First-principles data

- H6 Rh1 Y1 (R-3m): r²SCAN energy above the hull (EAH) 0.0 meV per atom, E<sub>coh</sub> 3.40 eV/atom, ρ 5.00 g/cm³
- Ga1 Li1 Ni1 Zr1 (F-43m): r²SCAN energy above the hull (EAH) 0.0 meV per atom, E<sub>coh</sub> 4.24 eV/atom, ρ 6.71 g/cm³
- Ba2 Bi1 O6 Sb1 (R-3): r²SCAN energy above the hull (EAH) 0.0 meV per atom, E<sub>coh</sub> 4.83 eV/atom, ρ 7.41 g/cm³, energy of formation including the spin-orbit interaction -2.180 eV/atom
- F3 Fe4 O5 (P1): r²SCAN+U energy above the hull (EAH) 74 meV per atom, ρ 4.64 g/cm³
- Cr5 K1 S8 (C2/m): r²SCAN energy above the hull (EAH) 0.0 meV per atom, E<sub>coh</sub> 4.14 eV/atom, ρ 3.55 g/cm³
- Al2 S3 (Fddd): r²SCAN energy above the hull (EAH) 56 meV per atom, E<sub>coh</sub> 4.40 eV/atom, ρ 2.78 g/cm³ [experiment: Al2 S3 (P61): cohesive energy = 4.59 eV per atom (heats of formation); Al2 S3 (wurtzite, P63mc): density = 2.55 g/cm³]
- Na6 Se7 Sn2 (C2/c): r²SCAN+rVV10 energy above the hull (EAH) 17 meV per atom, E<sub>coh</sub> 3.19 eV/atom, ρ 3.75 g/cm³, energy of formation including the spin-orbit interaction -1.012 eV/atom [experiment: Na6 Se7 Sn2 (monoclinic): density = 3.71 g/cm³ (single crystal, experimental density)]
- Cl8 K1 Np1 Rb2 (P2/m): r²SCAN+rVV10 energy above the hull (EAH) 106 meV per atom, E<sub>coh</sub> 3.55 eV/atom, ρ 3.07 g/cm³, energy of formation including the spin-orbit interaction -2.048 eV/atom
- Bi1 I5 K2 O15 (Aem2): r²SCAN energy above the hull (EAH) 0.0 meV per atom, E<sub>coh</sub> 3.03 eV/atom, ρ 4.92 g/cm³, energy of formation including the spin-orbit interaction -0.697 eV/atom
- K4Tb3YS8 (R-3m): r²SCAN+rVV10 energy above the hull (EAH) 0.0 meV per atom, ρ 3.96 g/cm³
- Si2 Sr3 (P4/mbm): r²SCAN energy above the hull (EAH) 83 meV per atom, E<sub>coh</sub> 3.36 eV/atom, ρ 3.33 g/cm³
- Ag1 Br2 Cl1 Hg1 (P2<sub>1</sub>/m): r²SCAN+rVV10 energy above the hull (EAH) 56 meV per atom, E<sub>coh</sub> 2.18 eV/atom, ρ 6.06 g/cm³, energy of formation including the spin-orbit interaction -0.532 eV/atom
- I6 K1 La1 Li2 (R3): r²SCAN+rVV10 energy above the hull (EAH) 56 meV per atom, E<sub>coh</sub> 3.26 eV/atom, ρ 4.16 g/cm³, energy of formation including the spin-orbit interaction -1.531 eV/atom
- In2 Mg1 Se4 (R-3m): r²SCAN+rVV10 energy above the hull (EAH) 0.0 meV per atom, E<sub>coh</sub> 3.47 eV/atom, ρ 4.98 g/cm³
- Ag2 Fe1 I4 (I-42m): r²SCAN+U+rVV10 energy above the hull (EAH) 30 meV per atom, ρ 5.18 g/cm³, energy of formation including the spin-orbit interaction -0.292 eV/atom
- Sb2 Se6 Ti1 Tl2 (C2/m): r²SCAN+rVV10 energy above the hull (EAH) 16 meV per atom, E<sub>coh</sub> 3.48 eV/atom, ρ 6.28 g/cm³, energy of formation including the spin-orbit interaction -0.593 eV/atom